DFT results

## PtTeSe4 (space group P-1)
rVV10 results
cell volume V (6 atoms): 153.9 Å³
volume per atom: 25.65 Å³

## Au$_{2}$BiInO$_{4}$ (space group P$\bar{3}$m1)
DFT-PBEsol results
unit-cell volume (8 atoms): 130.4 Å³

## Pb$_{3}$C$_{2}$Ge (space group Cm)
DFT-PBEsol results
unit-cell volume (12 atoms): 267.3 Å³

## Ag$_{2}$Ga$_{2}$TeSe$_{3}$ (space group Fmm2)
DFT-PBE results
volume of the conventional unit cell: 868.5 Å³
number of formula units Z: 4

## SiGe (space group I$\bar{4}$m2)
DFT-PBEsol results
unit cell volume: 66.47 Å³
number of formula units Z: 2
volume per atom: 16.62 Å³

## Ni3Ru3IrMo (space group P-4m2, #115)
hybrid DFT (HSE06) results
unit cell volume (8 atoms): 100.7 Å³
volume per atom: 12.59 Å³

## Cd$_{4}$S$_{3}$O (space group Cm)
DFT-PBEsol results
unit-cell volume (Z = 2): 358.4 Å³
volume per atom: 22.40 Å³

## Zn2SnS3 (space group Pnma)
DFT (r2SCAN) results
volume of the conventional unit cell (24 atoms): 523.4 Å³

## Mg$_{2}$Sc$_{6}$C (space group Fm$\bar{3}$m)
MS1 results
unit cell volume (Z = 4): 801.1 Å³
volume per atom: 22.25 Å³

## anatase-type zirconia (space group I4$_{1}$/amd)
DFT-PBEsol results
cell volume: 170.7 Å³
number of atoms in the cell: 12
volume per atom: 14.22 Å³

## LaPd$_{2}$Pt$_{2}$Ag (space group Imm2)
r²SCAN+SOC results
conventional cell volume (12 atoms): 221.3 Å³
volume per atom: 18.44 Å³

## PtIrRuMo3 (space group Amm2, #38)
DFT (r2SCAN) results
cell volume V: 356.9 Å³
number of atoms in the cell: 24

## RuW$_{2}$C$_{2}$N (space group Amm2)
PET-OMAD-S (machine-learned potential) results
conventional cell volume: 120.8 Å³
number of formula units Z: 2
volume per atom: 10.06 Å³

## SrCaPtAu (space group F-43m)
PET-MAD-S 1.6 (machine-learned potential) results
volume of the unit cell (Z = 4): 385.5 Å³

## Y$_{2}$Ni$_{2}$Te (space group P$\bar{6}$m2)
DFT (LDA) results
unit cell volume (Z = 1): 104.2 Å³
volume per atom: 20.84 Å³

## Cu$_{2}$BeSiO$_{4}$ (space group C222)
DFT (r2SCAN) results
unit cell volume (16 atoms): 168.3 Å³

## CdRuNi$_{2}$C (space group P4/mmm)
AM05 results
volume of the unit cell: 59.01 Å³
number of atoms in the cell: 5

## Cs$_{2}$TiO(P$_{2}$O$_{7}$) (space group Pnma)
DFT (r2SCAN) results
conventional cell volume: 944.8 Å³
number of atoms in the cell: 52

## monoclinic Cu$_{2}$SiS$_{3}$
r²SCAN+D3(BJ)-ATM results
cell volume (24 atoms): 413.0 Å³

## Ti$_{6}$CCl$_{12}$ (space group R$\bar{3}$)
r²SCAN+rVV10 results
cell volume (hexagonal axes): 1129 Å³
number of formula units Z: 3

## Ba3Si6O12N2 (space group P-3)
hybrid DFT (HSE06) results
cell volume V (23 atoms): 320.2 Å³

## CsHgGaF$_{6}$ (space group P312)
DFT-PBEsol results
unit-cell volume (Z = 1): 178.4 Å³

## Nb2CoAl3 (space group R-3m)
hybrid DFT (HSE06) results
volume of the unit cell (hexagonal axes): 262.5 Å³
number of atoms in the cell: 18
volume per atom: 14.58 Å³

## NiTaSe$_{2}$Te$_{2}$ (space group P$\bar{6}$m2)
rVV10 results
cell volume (6 atoms): 140.9 Å³